Calculated properties

According to r2SCAN with HSE06 band edges, Y on Sr's site in SrY2O4 (space group Fd-3m) (in the growth that favours it most) (remark: further charges may be stable) has a charge-state +1 formation energy (EF at the VB maximum) of -3.87 eV. According to r2SCAN+rVV10 with HSE06 band edges, a tellurium vacancy in tetragonal cadmium zinc telluride Cd3ZnTe4 (space group I-42m, #121) (at the chemical potential limit most favorable to the defect) has a charge-state +2 formation energy (EF at the VB maximum) of 0.32 eV, a charge-state +1 formation energy (EF at the VB maximum) of 1.48 eV, a charge-state 0 formation energy (EF at the VB maximum) of 1.72 eV, a charge-state -1 formation energy (EF at the VB maximum) of 3.39 eV, a charge-state -2 formation energy (EF at the VB maximum) of 4.78 eV and a charge-state -3 formation energy (EF at the VB maximum) of 7.34 eV. At the r2SCAN with HSE06 band edges level, fluorine on the oxygen site in monoclinic lanthanum calcium oxoborate (space group Cm, #8) (Wyckoff 2a (0.17, 0, 0.08), at the chemical potential limit that most favors the defect) shows a charge-state +1 formation energy (EF at the VB maximum) of -3.22 eV, a charge-state 0 formation energy (EF at the VB maximum) of 1.92 eV and a charge-state -1 formation energy (EF at the VB maximum) of 7.31 eV. At the r2SCAN with HSE06 band edges level, holmium on the copper site in trigonal copper gallium aluminum oxide Cu2GaAlO4 (space group P-3m1, #164) (at the chemical potential limit most favorable to the defect) (remark: further charges may be stable) shows a charge-state +2 formation energy (EF at the VB maximum) of 2.42 eV, a charge-state +1 formation energy (EF at the VB maximum) of 4.91 eV and a charge-state 0 formation energy (EF at the VB maximum) of 7.46 eV. At the r2SCAN with HSE06 band edges level, an oxygen vacancy in orthorhombic barium tungsten oxide Ba2WO5 (space group Pnma, #62) (Wyckoff 4a (0, 0, 0), at the chemical potential limit that most favors the defect) (remark: further charges may be stable) shows a charge-state +2 formation energy (EF at the VB maximum) of -5.93 eV, a charge-state +1 formation energy (EF at the VB maximum) of -2.47 eV and a charge-state 0 formation energy (EF at the VB maximum) of 1.62 eV. According to r2SCAN with HSE06 band edges, interstitial Y in Y2O2Te (space group I4/mmm) (in the growth that favours it most) (remark: further charges may be stable) has a charge-state +3 formation energy (EF at the VB maximum) of 1.81 eV, a charge-state +2 formation energy (EF at the VB maximum) of 2.56 eV and a charge-state +1 formation energy (EF at the VB maximum) of 4.01 eV. At the r2SCAN with HSE06 band edges level, Mg on Cu's site in Cu2HfTe2S (space group C2/m) (site 4i at 0.05 0 0.14, in the growth that favours it most) shows a charge-state +1 formation energy (EF at the VB maximum) of 0.67 eV and a charge-state 0 formation energy (EF at the VB maximum) of 1.04 eV. At the r2SCAN+rVV10 with HSE06 band edges level, terbium on the magnesium site in rhombohedral Mg4TeSe3 (space group R3m, #160) (Wyckoff 3a (0, 0, 0.49), at the chemical potential limit that most favors the defect) (remark: further charges may be stable) shows a charge-state +1 formation energy (EF at the VB maximum) of -0.53 eV, a charge-state 0 formation energy (EF at the VB maximum) of 1.51 eV and a charge-state -1 formation energy (EF at the VB maximum) of 4.45 eV. At the r2SCAN with HSE06 band edges level, the vanadium self-interstitial in zircon-type bismuth vanadium tetraoxide (at the chemical potential limit most favorable to the defect) (remark: further charges may be stable) shows a charge-state +5 formation energy (EF at the VB maximum) of -8.93 eV, a charge-state +4 formation energy (EF at the VB maximum) of -7.47 eV, a charge-state +3 formation energy (EF at the VB maximum) of -5.72 eV and a charge-state +2 formation energy (EF at the VB maximum) of -3.40 eV. According to r2SCAN with HSE06 band edges, the oxygen self-interstitial in cubic indium digermanate (at the chemical potential limit most favorable to the defect) (remark: further charges may be stable) has a charge-state 0 formation energy (EF at the VB maximum) of 3.29 eV, a charge-state -1 formation energy (EF at the VB maximum) of 7.20 eV and a charge-state -2 formation energy (EF at the VB maximum) of 9.99 eV. According to r2SCAN+rVV10 with HSE06 band edges, fluorine on the oxygen site in orthorhombic palladium(II) iodate (space group Pbca, #61) (8c site (0.24, 0.72, 0.29), in equilibrium with the host's decomposition products) has a charge-state +1 formation energy (EF at the VB maximum) of -0.28 eV, a charge-state 0 formation energy (EF at the VB maximum) of 1.00 eV and a charge-state -1 formation energy (EF at the VB maximum) of 2.60 eV. According to r2SCAN with HSE06 band edges, chlorine on the oxygen site in monoclinic holmium orthotantalate (space group C2/c, #15) (Wyckoff site 8f, x = 0.16, y = 0.29, z = 0.66, optimal growth conditions for forming this defect) (remark: further charges may be stable) has a charge-state +1 formation energy (EF at the VB maximum) of -1.57 eV, a charge-state 0 formation energy (EF at the VB maximum) of 2.66 eV and a charge-state -1 formation energy (EF at the VB maximum) of 7.43 eV. At the r2SCAN with HSE06 band edges level, an oxygen vacancy in orthorhombic VCa2O4Cl (space group Pbcm, #57) (8e position (0.46, 0.23, 0.62), grown under conditions most conducive to this defect) (remark: further charges may be stable) shows a charge-state +2 formation energy (EF at the VB maximum) of -4.25 eV, a charge-state +1 formation energy (EF at the VB maximum) of -1.66 eV and a charge-state 0 formation energy (EF at the VB maximum) of 1.67 eV. According to r2SCAN with HSE06 band edges, interstitial H in HfW2O8 (space group P213) (in the growth that favours it most) has a charge-state +1 formation energy (EF at the VB maximum) of -2.63 eV, a charge-state 0 formation energy (EF at the VB maximum) of 1.47 eV and a charge-state -1 formation energy (EF at the VB maximum) of 5.76 eV. At the r2SCAN with HSE06 band edges level, titanium on the aluminum site in tetragonal aluminium nitride (space group P4_2/mnm, #136) (at the chemical potential limit most favorable to the defect) shows a charge-state +1 formation energy (EF at the VB maximum) of -1.57 eV, a charge-state 0 formation energy (EF at the VB maximum) of 2.11 eV, a charge-state -1 formation energy (EF at the VB maximum) of 7.20 eV and a charge-state -2 formation energy (EF at the VB maximum) of 13.14 eV. According to r2SCAN with HSE06 band edges, Na on K's site in alpha-KHF2 (space group I4/mcm) (in the growth that favours it most) has a charge-state +1 formation energy (EF at the VB maximum) of -2.53 eV and a charge-state 0 formation energy (EF at the VB maximum) of 0.23 eV. According to r2SCAN+rVV10 with HSE06 band edges, fluorine on the chlorine site in monoclinic perchloronaphthalene (space group P2_1/c, #14) (4e site (0.25, 0.57, 0.26), in equilibrium with the decomposition products of the host) has a charge-state 0 formation energy (EF at the VB maximum) of 0.40 eV. According to r2SCAN with HSE06 band edges, Nd on In's site in CrVO4-type InPO4 (space group Cmcm) (in the growth that favours it most) has a charge-state 0 formation energy (EF at the VB maximum) of 1.11 eV. According to r2SCAN+rVV10 with HSE06 band edges, oxygen on the sulfur site in 2H-stannic sulfide (at the chemical potential limit most favorable to the defect) has a charge-state +2 formation energy (EF at the VB maximum) of 0.67 eV, a charge-state +1 formation energy (EF at the VB maximum) of 0.66 eV and a charge-state 0 formation energy (EF at the VB maximum) of 0.71 eV. According to r2SCAN with HSE06 band edges, a bismuth vacancy in epsilon-bismuth sesquioxide (space group Pccn, #56) (at the chemical potential limit most favorable to the defect) has a charge-state +3 formation energy (EF at the VB maximum) of 1.81 eV, a charge-state +2 formation energy (EF at the VB maximum) of 2.13 eV, a charge-state +1 formation energy (EF at the VB maximum) of 2.83 eV, a charge-state 0 formation energy (EF at the VB maximum) of 3.92 eV and a charge-state -3 formation energy (EF at the VB maximum) of 7.70 eV. At the r2SCAN+rVV10 with HSE06 band edges level, oxygen on the sulfur site in monoclinic MgPSeS2 (space group C2/m, #12) (at the chemical potential limit most favorable to the defect) (remark: further charges may be stable) shows a charge-state 0 formation energy (EF at the VB maximum) of 0.78 eV. At the r2SCAN with HSE06 band edges level, an oxygen vacancy in rhombohedral Ba3AlB3O9 (space group R-3, #148) (Wyckoff site 18f, x = 0.04, y = 0.14, z = 0.38, optimal growth conditions for forming this defect) shows a charge-state +2 formation energy (EF at the VB maximum) of -5.38 eV, a charge-state +1 formation energy (EF at the VB maximum) of -1.11 eV, a charge-state 0 formation energy (EF at the VB maximum) of 2.44 eV, a charge-state -1 formation energy (EF at the VB maximum) of 8.07 eV and a charge-state -2 formation energy (EF at the VB maximum) of 14.21 eV. According to r2SCAN with HSE06 band edges, a palladium vacancy in half-Heusler BiPdHo (at the chemical potential limit most favorable to the defect) has a charge-state 0 formation energy (EF at the VB maximum) of 0.48 eV. At the r2SCAN with HSE06 band edges level, the indium self-interstitial in orthorhombic indium titanate (space group Pnma, #62) (at the chemical potential limit most favorable to the defect) (remark: further charges may be stable) shows a charge-state +3 formation energy (EF at the VB maximum) of -5.76 eV.